tetragonal CaMgS2 (I41/amd) by DFT-r2SCAN → density ρ 2.60 g/cm3, formation energy ΔEcp relative to the most competing phases 47 meV per atom, E_coh 4.45 eV per atom
amorphous Ge32Sb26Te28Se14 by r2SCAN+rVV10 (remark: a learned potential made the glass) → density ρ 5.54 g/cm3
amorphous Al79P21 oxide by r2SCAN+rVV10 (remark: a learned potential made the glass) → density ρ 2.85 g/cm3
monoclinic LaCCl (C2/m) by r2SCAN+D4 → density ρ 4.41 g/cm3, formation energy ΔEcp relative to the most competing phases 27 meV per atom, electronic DOS g(EF) 0.35 per eV per atom
cubic Ag32O15 (P-43m), without spin polarization by DFT-r2SCAN → density ρ 7.32 g/cm3, E_coh 3.00 eV per atom
monoclinic In2Ge3N4 (P21/m) by DFT-r2SCAN → density ρ 5.93 g/cm3, formation energy ΔEcp relative to the most competing phases 38 meV per atom, E_coh 4.04 eV per atom, electronic DOS g(EF) 0.11 per eV per atom
trigonal NiMnTe3 (P3m1) by r2SCAN+rVV10 → density ρ 7.18 g/cm3, formation energy ΔEcp relative to the most competing phases 27 meV per atom, E_coh 3.52 eV per atom, electronic DOS g(EF) 0.32 per eV per atom
rhombohedral indium(III) selenide (In2Se3) (R3m), without spin polarization by r2SCAN+rVV10 → density ρ 5.68 g/cm3, E_coh 3.36 eV per atom; vs measured: In2Se3 (phase not stated): density 5.7 g/cm³, cohesive energy 3.05 eV per atom (heats of formation)
a-S-As (43 at.% As, balance S) by r2SCAN+rVV10 (remark: a learned potential made the glass) → density ρ 3.12 g/cm3
rhombohedral Y4Ni2InB6 (R-3m) by DFT-r2SCAN → density ρ 5.79 g/cm3, formation energy ΔEcp relative to the most competing phases 42 meV per atom, E_coh 5.61 eV per atom, electronic DOS g(EF) 0.28 per eV per atom
CsNaCdO2 (C2/m) by DFT-r2SCAN → density ρ 5.120 g/cm3, average nearest-neighbor distance ⟨dNN⟩ 2.334 angstrom, lattice constant a 12.20 angstrom, unit cell dimension b 3.909 angstrom, length of lattice vector c 8.316 angstrom, interaxial angle β in the conventional cell 100.9 °
CuAuGeSe3 (Fdd2) by r2SCAN+rVV10 → density ρ 6.97 g/cm3, formation energy ΔEcp relative to the most competing phases 52 meV per atom, E_coh 3.54 eV per atom